DFT results

NiK₂O₂ (I4/mmm) / PBE+U / unit cell volume: 204.8 Å³ / number of formula units Z: 2
TiCs₂Cl₆ (P3̄m1) / DFT-r2SCAN / unit cell volume (9 atoms): 268.8 Å³ / volume per atom: 29.87 Å³
GaB₂N₂P (P3m1) / DFT (LDA) / volume of the conventional unit cell: 56.94 Å³ / number of formula units Z: 1 / volume per atom: 9.490 Å³
SiTeSe (P4₂/nmc) / r²SCAN+rVV10 / unit cell volume (Z = 8): 702.2 Å³
Ag₈Hg₃Ge₄OsTe₈S₈ (C2) / r²SCAN+rVV10 / unit cell volume: 1684 Å³ / number of atoms in the cell: 64
AlFe₂Mn (Fm3̄m) / PET-OMat-S (machine-learned potential) (remark: not the ground state) / unit cell volume (Z = 4): 183.5 Å³
B6N5Sb (R32) / GFN1-xTB (tight binding) (remark: doubtful: it relaxed to a cell whose proportions differ from the given one's by over 8%) / volume of the unit cell (hexagonal axes, 36 atoms): 384.3 Å³
C₃₀H₃₀Gd₂N₂O₁₆ (P1̄) / r²SCAN+rVV10 / unit cell volume: 790.4 Å³ / number of atoms in the cell: 80